CaPdCuGa in R3m; r2SCAN meta-GGA; formation energy: -0.51 eV/atom
La3Li2Sn2 in Immm; MACE-MPA-0 (machine-learned potential); formation energy: -0.49 eV/atom
barium aluminum tin germanide (Ba3Al2SnGe) in Imm2, #44; r2SCAN meta-GGA; formation energy: -0.60 eV/atom
LaCoP in P63/mmc; r2SCAN meta-GGA; formation energy: -1.02 eV/atom
PdCs2SeS in Imm2, #44; r²SCAN+rVV10; formation energy: -1.08 eV/atom
In2YGeTe4 in P2/m, #10; r²SCAN+rVV10; formation energy: -0.63 eV/atom
Hf2PS2 in R-3m; r²SCAN+rVV10; formation energy: -1.63 eV/atom
ZnCuAgGeTe4 in I-4, #82; GGA-PBEsol; formation energy: -0.12 eV/atom